{"compound": "Ti₃VAl₂", "space_group": "Cmmm", "method": "r2SCAN", "plasma energy [eV]": 1.96, "rms band velocity at the Fermi level [×10⁵ m/s]": 1.80, "electrical resistivity times electron MFP [×10⁻¹⁶ Ω m²]": 26.2, "plasma frequency along the direction where it is lowest [eV]": 1.63, "max. plasma freq. [eV]": 2.20, "ρλ product along the best axis [×10⁻¹⁶ Ω m²]": 20.7}
{"compound": "BaPd₂Si", "space_group": "P6₃/mmc", "method": "r2SCAN", "main component Vzz of the EFG tensor at Ba [×10²¹ V/m²]": -18.6, "electric field gradient asymmetry η at the barium nucleus": 0.00, "size of the Ba NMR quadrupolar coupling CQ [MHz]": 106, "highest nuclear quadrupole resonance frequency of barium [MHz]": 53.0, "main component Vzz of the EFG tensor at Pd [×10²¹ V/m²]": 9.96, "electric field gradient asymmetry η at the palladium nucleus": 0.00}
{"compound": "Mg₂SiO₄ (magnesium orthosilicate)", "space_group": "Fd3̄m", "system": "Mn_Mg defect, 1 in 16", "method": "HSE06", "a [Å]": 8.081, "⟨d⟩ from the doped site to its 6 NNs [Å]": 2.130, "atomic volume change ΔΩ/Ω0 [%]": 0.775}
{"compound": "Hf₂CBi₂", "space_group": "R3̄m", "method": "r²SCAN+rVV10", "average Bader charge of Hf [e]": 1.65, "average Bader charge of C [e]": -2.29, "average Bader charge of Bi [e]": -0.51}
{"compound": "K₃La(BO₃)₂", "space_group": "Pnnm", "method": "r2SCAN", "VB1–VB2 splitting [eV]": 0.00}
{"compound": "La₃Ni₃Ga₂", "space_group": "Cmcm", "method": "r2SCAN", "computed bandgap energy [eV]": 0.00}
{"compound": "Y6Pt2In", "space_group": "Immm", "method": "r2SCAN", "ε2^inter(3 eV)": 9.2, "ε2^inter(5 eV)": 7.7}
{"compound": "K3OsBr2F6", "space_group": "C2/m", "method": "r2SCAN", "effective mass of holes in the b direction [mₑ]": 2.0, "c-axis hole mass mh,c [mₑ]": 7.5}
{"compound": "C₁₆H₁₆N₂O₅S", "space_group": "P1̄", "method": "r²SCAN+rVV10", "distance to the convex hull [meV/atom]": 214, "cohesive energy [eV/atom]": 4.96, "crystal density [g/cm^3]": 1.55}
{"compound": "Pd₂Pt₃In₂", "space_group": "C2/m", "method": "r2SCAN", "electronic density of states N(EF) with SO coupling [per eV per atom]": 0.52}
{"compound": "TiNbVW", "space_group": "F4̄3m", "system": "at 6 GPa", "method": "r2SCAN", "lowest zone-center optical phonon frequency (negative if imaginary) [cm-1]": 173.6}
{"compound": "CsLaSe₂", "space_group": "P3̄m1", "method": "PBEsol", "B0 [GPa]": 33}
{"compound": "Ag₂CdP₂S₆", "space_group": "C2/c", "method": "HSE06+D3", "a [Å]": 6.415, "cell parameter along the b axis [Å]": 11.09, "unit cell dimension c [Å]": 13.66, "crystal density [g/cm^3]": 4.027, "average nearest-neighbor distance [Å]": 2.163, "conventional-cell β [degrees]": 98.57}
{"compound": "GaTaO₄ (gallium tantalate)", "space_group": "F4̄3m", "method": "PBEsol", "average volume per atom [Å^3/atom]": 25.0}
{"compound": "CuWO3F2", "space_group": "P21/m", "method": "r2SCAN", "occupation n_2p per F atom": 5.6, "fluorine 2p band centre (filled states only, valence band top at zero) [eV]": -3.63}
{"compound": "Ca3Mn2Ir2O12", "space_group": "P1", "method": "r²SCAN+U", "average Bader charge of Ca [e]": 1.60, "average Bader charge of Mn [e]": 1.96, "average Bader charge of Ir [e]": 2.13, "average Bader charge of O [e]": -1.08}
{"compound": "Zr2MoSi2", "space_group": "P4/mbm", "method": "r2SCAN", "ΔHf [eV/atom]": -0.84}
{"compound": "TiSn", "space_group": "P6₃/mmc", "method": "SOGGA", "remark": "doubtful: it relaxed to a cell whose proportions differ from the given one's by over 8%", "lowest zone-center optical phonon frequency (negative if imaginary) [cm-1]": 117.7}
{"compound": "Ca₂SrCuO₄", "space_group": "Cmmm", "method": "r2SCAN", "average volume per atom [Å^3/atom]": 14.4}
{"compound": "VCoNiSi3", "space_group": "R3m", "method": "PBEsol", "remark": "doubtful: the gap is so narrow that the bands may be crossed or inverted", "computed Eg^dir [eV]": 0.885}
{"compound": "Ca4SbAsBr2", "space_group": "P2/m", "method": "r²SCAN+rVV10 shifted to the HSE06 gap", "refractive index nearly perpendicular to (100) at a wavelength of 589 nm": 2.67, "real part of the refractive index for E ∥ b at 589 nm": 2.82, "index of refraction at 589 nm for light polarized 3° from the c-axis": 2.92}
{"compound": "BaCu₉Si₄", "space_group": "I4/mcm", "method": "r2SCAN", "rms displacement of Ba along c at 298 K [Å]": 0.071, "Ba RMS displacement ⊥ c at 298 K [Å]": 0.069, "rms displacement of Cu along c at 298 K [Å]": 0.080, "Cu RMS displacement ⊥ c at 298 K [Å]": 0.082, "rms displacement of Si along c at 298 K [Å]": 0.074, "Si RMS displacement ⊥ c at 298 K [Å]": 0.076}
{"compound": "CaOBr", "space_group": "C2/m", "system": "sheet, 2 layers", "method": "r²SCAN+D3(BJ)", "cleavage energy [J/m^2]": 0.22}
{"compound": "Ni₅Cu₄", "space_group": "I4/mmm", "method": "r2SCAN", "Fermi-level density of states [per eV per atom]": 0.95}